Rh3Zr2Y in P4/mmm, tetragonal by r2SCAN -> elastic tensor component C11 172 GPa, elastic tensor component C12 133 GPa, elastic tensor component C13 109 GPa, elastic tensor component C33 186 GPa, elastic tensor component C44 36.9 GPa, elastic tensor component C66 42.7 GPa
Ba3SbP in P21/c by r²SCAN+rVV10 -> elastic tensor component C46 2.8 GPa
Pd4TiZrHfAs4 in Pm, monoclinic by r2SCAN -> elastic tensor component C44 54.9 GPa, elastic tensor component C55 52.3 GPa, elastic tensor component C66 69.2 GPa, elastic tensor component C15 2.0 GPa, elastic tensor component C25 0.8 GPa, elastic tensor component C35 6.7 GPa
C4H2Ag2O4 in P21/c, monoclinic by r²SCAN+rVV10 -> elastic tensor component C11 67.1 GPa, elastic tensor component C12 28.7 GPa, elastic tensor component C13 31.2 GPa, elastic tensor component C22 47.9 GPa, elastic tensor component C23 27.7 GPa, elastic tensor component C33 58.3 GPa
InGeF5 in Immm, orthorhombic by r2SCAN (remark: elastically unstable) -> elastic tensor component C44 -1.4 GPa, elastic tensor component C55 10.7 GPa, elastic tensor component C66 8.9 GPa
NiAg2Ba2O2Se2 in I4/mmm, tetragonal by r2SCAN -> elastic tensor component C11 131 GPa, elastic tensor component C12 65.5 GPa, elastic tensor component C13 47.6 GPa, elastic tensor component C33 75.0 GPa, elastic tensor component C44 38.6 GPa, elastic tensor component C66 54.0 GPa
CrVO4-type VPO4 in Cmcm by r²SCAN+U -> elastic tensor component C11 326 GPa, elastic tensor component C12 94.4 GPa, elastic tensor component C13 103 GPa, elastic tensor component C22 178 GPa, elastic tensor component C23 52.9 GPa, elastic tensor component C33 156 GPa
LaScIr in P4/nmm by r2SCAN -> elastic tensor component C11 107 GPa, elastic tensor component C12 63.9 GPa, elastic tensor component C13 73.8 GPa, elastic tensor component C33 129 GPa, elastic tensor component C44 -0.6 GPa, elastic tensor component C66 22.9 GPa
MnPd4Bi in C2/m by r2SCAN -> elastic tensor component C46 -11.6 GPa
Sc6CSe5 in C2/m, monoclinic by r2SCAN -> elastic tensor component C44 61.1 GPa, elastic tensor component C55 64.5 GPa, elastic tensor component C66 52.2 GPa, elastic tensor component C15 -10.3 GPa, elastic tensor component C25 8.0 GPa, elastic tensor component C35 0.8 GPa
Ca5Ge4 in C2/m by r2SCAN -> elastic tensor component C46 1.3 GPa
MgZrV2O6 in P1 by r²SCAN+U -> elastic tensor component C45 6.7 GPa, elastic tensor component C46 3.3 GPa, elastic tensor component C56 1.9 GPa
La5YMg6 in Cmmm by r2SCAN -> elastic tensor component C44 36.4 GPa, elastic tensor component C55 36.8 GPa, elastic tensor component C66 9.4 GPa
V4Mo3Ru in Pmmm by r2SCAN -> elastic tensor component C44 148 GPa, elastic tensor component C55 70.5 GPa, elastic tensor component C66 80.0 GPa
In2MgS4 in P-1, triclinic by r²SCAN+rVV10 -> elastic tensor component C45 0.0 GPa, elastic tensor component C46 -3.4 GPa, elastic tensor component C56 0.0 GPa
Ni2YB6 in Immm, orthorhombic by r2SCAN -> elastic tensor component C11 396 GPa, elastic tensor component C12 159 GPa, elastic tensor component C13 91.8 GPa, elastic tensor component C22 308 GPa, elastic tensor component C23 157 GPa, elastic tensor component C33 511 GPa
MoTa2Se6 in C2/m, monoclinic by r²SCAN+rVV10 -> elastic tensor component C11 55.0 GPa, elastic tensor component C12 15.9 GPa, elastic tensor component C13 45.3 GPa, elastic tensor component C22 138 GPa, elastic tensor component C23 17.4 GPa, elastic tensor component C33 77.5 GPa
WScMg2O6 in P1, triclinic by r²SCAN+U -> elastic tensor component C44 91.7 GPa, elastic tensor component C55 88.2 GPa, elastic tensor component C66 88.2 GPa, elastic tensor component C14 1.1 GPa, elastic tensor component C15 -5.1 GPa, elastic tensor component C16 3.0 GPa
Gd2Ge2O7 in P1, triclinic by r2SCAN -> elastic tensor component C24 -2.0 GPa, elastic tensor component C25 -0.2 GPa, elastic tensor component C26 -4.3 GPa, elastic tensor component C34 -0.4 GPa, elastic tensor component C35 -1.8 GPa, elastic tensor component C36 9.9 GPa
HfAgYS4 in Imma, orthorhombic by r2SCAN -> elastic tensor component C44 31.9 GPa, elastic tensor component C55 34.8 GPa, elastic tensor component C66 17.1 GPa
In2Zr3OF12 in R-3m by r2SCAN -> elastic tensor component C11 162 GPa, elastic tensor component C12 62.1 GPa, elastic tensor component C13 28.1 GPa, elastic tensor component C33 60.2 GPa, elastic tensor component C44 15.0 GPa, elastic tensor component C14 0.4 GPa
AuRhSr6 in C2/m, monoclinic by r²SCAN+rVV10 -> elastic tensor component C11 39.0 GPa, elastic tensor component C12 8.3 GPa, elastic tensor component C13 13.7 GPa, elastic tensor component C22 24.7 GPa, elastic tensor component C23 9.4 GPa, elastic tensor component C33 34.2 GPa
AuZn4 in I4/m by r2SCAN -> elastic tensor component C11 140 GPa, elastic tensor component C12 95.7 GPa, elastic tensor component C13 95.7 GPa, elastic tensor component C33 138 GPa, elastic tensor component C44 20.6 GPa, elastic tensor component C66 24.4 GPa
Al3La4Si in Pmm2, orthorhombic by r2SCAN -> elastic tensor component C44 26.8 GPa, elastic tensor component C55 14.1 GPa, elastic tensor component C66 50.0 GPa
BiGeF7 in P21, monoclinic by r2SCAN -> elastic tensor component C44 24.8 GPa, elastic tensor component C55 29.6 GPa, elastic tensor component C66 63.0 GPa, elastic tensor component C15 7.7 GPa, elastic tensor component C25 8.7 GPa, elastic tensor component C35 -5.8 GPa
MnMg4O5 in C2/m, monoclinic by r²SCAN+U -> elastic tensor component C44 127 GPa, elastic tensor component C55 117 GPa, elastic tensor component C66 100 GPa, elastic tensor component C15 6.7 GPa, elastic tensor component C25 15.4 GPa, elastic tensor component C35 -24.9 GPa
Al3Mn2Ti3 in Immm, orthorhombic by r2SCAN -> elastic tensor component C44 108 GPa, elastic tensor component C55 88.6 GPa, elastic tensor component C66 122 GPa
Ba3AgTa2O9 in C2/m by r2SCAN (remark: elastically unstable) -> elastic tensor component C44 -33.2 GPa, elastic tensor component C55 75.6 GPa, elastic tensor component C66 29.0 GPa, elastic tensor component C15 22.6 GPa, elastic tensor component C25 -3.3 GPa, elastic tensor component C35 16.7 GPa
C13H9N5O5Zn in C2/c, monoclinic by r²SCAN+rVV10 -> elastic tensor component C11 119 GPa, elastic tensor component C12 25.8 GPa, elastic tensor component C13 28.4 GPa, elastic tensor component C22 66.8 GPa, elastic tensor component C23 22.7 GPa, elastic tensor component C33 32.8 GPa
NbTiTe4 in P2/m, monoclinic by r²SCAN+rVV10 -> elastic tensor component C44 8.2 GPa, elastic tensor component C55 8.4 GPa, elastic tensor component C66 31.7 GPa, elastic tensor component C15 0.2 GPa, elastic tensor component C25 -0.1 GPa, elastic tensor component C35 0.5 GPa
Cs2S in Pnma, orthorhombic by r²SCAN+rVV10 -> elastic tensor component C44 7.2 GPa, elastic tensor component C55 8.1 GPa, elastic tensor component C66 10.4 GPa
K2Zn(H2P2O7)2·2H2O in P-1, triclinic by r2SCAN -> elastic tensor component C45 0.2 GPa, elastic tensor component C46 0.4 GPa, elastic tensor component C56 1.5 GPa